Crystal & Method & Volume of the unit cell (4 atoms) [Å³] & Volume per atom [Å³] \\
\hline
wurtzite silver monobromide & PBE & 126.0 & 31.50 \\